Simulation summary

Within DFT (r2SCAN), TaTi4C4 (I4/m, No. 87) is found to have a states at the Fermi level per eV per atom of its element (Ti 3d) of 0.58, a states at the Fermi level per eV per atom of its element (Ta 5d) of 0.97 and a states at the Fermi level per eV per atom of its element (C 2p) of 0.11.
Within DFT (r2SCAN), Na3N (P6/mmm) is found to have a states at the Fermi level per eV per atom of its element (N 2p) of 0.19.
ZrNi2B2 (Cmc21) was studied in DFT (r2SCAN), where its states at the Fermi level per eV per atom of its element (Zr 4d) equals 0.68, its states at the Fermi level per eV per atom of its element (Ni 3d) equals 0.72 and its states at the Fermi level per eV per atom of its element (B 2p) equals 0.32.
Within DFT (r2SCAN), NbLa6O12 (R-3, No. 148) is found to have a states at the Fermi level per eV per atom of its element (La 5d) of 0.038, a states at the Fermi level per eV per atom of its element (La 4f) of 0.083, a states at the Fermi level per eV per atom of its element (Nb 4d) of 0.010 and a states at the Fermi level per eV per atom of its element (O 2p) of 0.72.
Ti2Ir3Sn2 (R3m) was studied in DFT (r2SCAN), where its states at the Fermi level per eV per atom of its element (Ti 3d) equals 1.16, its states at the Fermi level per eV per atom of its element (Ir 5d) equals 0.69, its states at the Fermi level per eV per atom of its element (Sn 5s) equals 0.030 and its states at the Fermi level per eV per atom of its element (Sn 5p) equals 0.23.
fluorite-type NiSi2 was studied in DFT (r2SCAN), where its states at the Fermi level per eV per atom of its element (Ni 3d) equals 0.31 and its states at the Fermi level per eV per atom of its element (Si 3p) equals 0.097.
Fe8TaHf3 (R3m, No. 160) was studied in DFT (r2SCAN), where its states at the Fermi level per eV per atom of its element (Hf 5d) equals 0.39, its states at the Fermi level per eV per atom of its element (Ta 5d) equals 0.65 and its states at the Fermi level per eV per atom of its element (Fe 3d) equals 0.40.
Within DFT (r2SCAN), Pt3Y2P (Fmmm, No. 69) is found to have a states at the Fermi level per eV per atom of its element (Y 4d) of 0.34, a states at the Fermi level per eV per atom of its element (Pt 5d) of 0.15 and a states at the Fermi level per eV per atom of its element (P 3p) of 0.20.